First-principles data

| Crystal | Symmetry | Functional | Result |
|---|---|---|---|
| tetragonal CuRuCaSi2 | I-4m2 | SOGGA11 | cell volume (10 atoms) 172.6 Å³; volume per atom 17.26 Å³ |
| tetragonal Rh4ZrMg2Ge | P4/mmm | r2SCAN meta-GGA | cell volume (Z = 1) 119.7 Å³; volume per atom 14.97 Å³ |
| monoclinic SbClF6 | C2/m | r2SCAN+rVV10 | cell volume (16 atoms) 247.7 Å³ |
| cubic Cr3V | Fm-3m | AM05 | cell volume 182.3 Å³; number of atoms in the cell 16 |
| tetragonal W7Ta | P4/mmm | N12 | cell volume (8 atoms) 127.5 Å³ |
| monoclinic Ti2CrO6 | C2/c | DFT (PBE) | cell volume 407.2 Å³; number of atoms in the cell 36; volume per atom 11.31 Å³ |
| trigonal AlCaLi6Si | P3m1 | r2SCAN meta-GGA | cell volume 158.6 Å³; number of formula units Z 1 |
| monoclinic HgLi2SiSe3Te | Cm | HSE06 hybrid DFT | cell volume (Z = 2) 407.7 Å³; volume per atom 25.48 Å³ |
| Pm3SmO6 | R-3 | r2SCAN meta-GGA | cell volume (hexagonal axes, Z = 6) 1003 Å³ |
| tetragonal BiCsF4 | P4/mmm | DFT (PBEsol) | cell volume 111.4 Å³; number of atoms in the cell 6 |
| AgCdF3 | Pnma | r2SCAN meta-GGA | cell volume 294.6 Å³; number of formula units Z 4 |
| tetragonal AlNaS2 | I4/mcm | r2SCAN meta-GGA | cell volume 319.5 Å³; number of atoms in the cell 16 |
| LuAg | Pm-3m | PBE+D3(BJ) | cell volume 43.55 Å³; number of formula units Z 1 |
| orthorhombic Yb2BaSe4 | Pnma | r2SCAN+rVV10 | cell volume 784.8 Å³; number of formula units Z 4 |
| zinc-blende aluminium phosphide | - | DFT (PBE) | cell volume 167.0 Å³; number of formula units Z 4 |
| rhombohedral Li2RbSbBr6 | R-3 | PET-MAD-S 1.6 (machine-learned potential) | cell volume (hexagonal axes) 1032 Å³; number of formula units Z 3; volume per atom 34.39 Å³ |